When GaAlAsSb (P3m1) is calculated with LDA, the cell volume V (4 atoms) is 100.5 Å³. We ran MACE-MPA-0 (machine-learned potential) on the magnesium aluminum niobium oxide Mg2AlNbO6 (I4/m) and found that its volume of the unit cell (Z = 2) is 214.0 Å³ and its volume per atom is 10.70 Å³. When PbSnSSe (R3m) is calculated with r²SCAN, the conventional cell volume (hexagonal axes) is 651.1 Å³ and the number of formula units Z is 6. We ran r²SCAN on kesterite Cu2ZnSiTe4 and found that its cell volume is 425.3 Å³ and its number of formula units Z is 2. We ran PET-OMat-S (machine-learned potential) on Zr4Pt4Si3Ge (Pm) and found that its unit cell volume is 201.0 Å³ and its number of formula units Z is 1. We ran r²SCAN on MgGeAs2 (I-42d) and found that its volume of the unit cell is 394.3 Å³, its number of formula units Z is 4 and its volume per atom is 24.64 Å³. We ran r²SCAN on NdScSb (I4/mmm) and found that its unit-cell volume (12 atoms) is 339.9 Å³. When Mo4S3Se2Te3 (P3m1) is calculated with PBE+D3(BJ), the cell volume is 241.5 Å³ and the number of atoms in the cell is 12. When W2SSe3 (P-1) is calculated with r2SCAN+rVV10, the unit cell volume is 247.8 Å³ and the number of formula units Z is 2. When the cadmium zinc oxide Cd3ZnO4 (P-43m) is calculated with PET-MAD-S 1.6 (machine-learned potential), the cell volume is 119.9 Å³, the number of atoms in the cell is 8 and the volume per atom is 14.98 Å³. We ran r2SCAN+SOC on SrPb5Se6 (C2/m) and found that its unit cell volume (24 atoms) is 712.3 Å³. We ran r²SCAN on CeBN (Cmcm) and found that its unit cell volume (Z = 4) is 152.3 Å³. When Pd6Se (R-3m) is calculated with r²SCAN, the unit cell volume (hexagonal axes) is 323.1 Å³ and the number of atoms in the cell is 21. We ran r²SCAN on Na3SbS4 (I-43m) and found that its volume of the conventional unit cell (16 atoms) is 369.8 Å³ and its volume per atom is 23.11 Å³. We ran r²SCAN on θ-TaN (P-6m2) and found that its unit cell volume (2 atoms) is 21.63 Å³. We ran PET-OMat-S (machine-learned potential) on Li2Ta2SeS3 (P3m1) and found that its volume of the conventional unit cell is 131.4 Å³ and its number of atoms in the cell is 8. When Al2Ru intermetallic (Fm-3m) is calculated with optB86b-vdW, the volume of the unit cell is 199.6 Å³ and the number of formula units Z is 4. When antiperovskite Ca3SnO (Pm-3m) is calculated with optB86b-vdW, the unit cell volume (5 atoms) is 110.3 Å³. When the sodium cerium iodide Na2CeI6 (R-3) is calculated with r2SCAN+rVV10, the unit-cell volume (hexagonal axes) is 1066 Å³ and the number of atoms in the cell is 27. We ran r2SCAN+rVV10 on the potassium iridium tantalum oxide KIrTaO6 (Imm2) and found that its unit-cell volume is 540.7 Å³ and its number of formula units Z is 4. When SmCuSn intermetallic (P6_3/mmc) is calculated with r²SCAN, the unit cell volume (6 atoms) is 137.1 Å³ and the volume per atom is 22.85 Å³. When Zn2VO(PO4)2 (I4cm) is calculated with r2SCAN+U, the cell volume is 720.2 Å³, the number of atoms in the cell is 56 and the volume per atom is 12.86 Å³. We ran PBEsol on MoAg intermetallic (R-3m) and found that its unit cell volume (hexagonal axes, 6 atoms) is 94.91 Å³. When the copper nickel oxide CuNi2O3 (C2/m) is calculated with PBEsol, the volume of the conventional unit cell is 213.6 Å³ and the number of atoms in the cell is 24.